Computed values

We ran PBEsol on HfZr$_{5}$Al$_{3}$N$_{3}$ [Cm] and found that its volume of the unit cell is 383.5 Å³, its number of atoms in the cell is 24 and its volume per atom is 15.98 Å³.

We ran PET-MAD-S 1.6+D3(BJ) (machine-learned potential) on ScAlSe3 [Cmc21] and found that its volume of the conventional unit cell (20 atoms) is 470.0 Å³.